Computed values

formula & space group & functional & bulk modulus B_0 [GPa] \\
\hline
hexagonal TaWCo6 & #187 & r2SCAN & 230 \\
orthorhombic indium oxybromide (InOBr) & #59 & r2SCAN+rVV10 & 37 \\
cubic YGa3 & #221 & r2SCAN & 73 \\
tetragonal BaAgAl3 & #107 & r2SCAN & 57 \\
tetragonal Y5Te & #123 & r2SCAN & 48 \\
KNdPdO3 & C2/m & r2SCAN & 83 \\
monoclinic Cr3Te2Se2 & #12 & PET-OMat-S (machine-learned potential) & 44 \\
orthorhombic Fe2MnNi4 & #44 & PET-OMat-S (machine-learned potential) & 140 \\
ScFe2GeC & Cmcm & r2SCAN & 144 \\
monoclinic (H3O)Cl·H2O & #14 & r2SCAN+rVV10 & 20 \\
ZnScInS4 & Imma & r2SCAN & 80 \\
fluorite-type AuGa2 & - & r2SCAN & 87 \\